r2SCAN gives Li$_2$SnF$_6$ (lithium hexafluorostannate) (space group P321) a conventional cell volume (Z = 3) of 304.6 Å³. MACE-MPA-0 (machine-learned potential) gives FeGaAl (space group Pmmm) a unit cell volume of 45.63 Å³ and a number of formula units Z of 1. vdW-DF2 gives BaBiO$_3$ (barium bismuthate) (space group P-1) a volume of the unit cell of 180.8 Å³, a number of atoms in the cell of 10 and a volume per atom of 18.08 Å³. MACE-MPA-0 (machine-learned potential) predicts that ordered In$_{0.5}$Ga$_{0.5}$Sb (space group Cm) has a unit cell volume of 211.7 Å³ and a number of atoms in the cell of 8.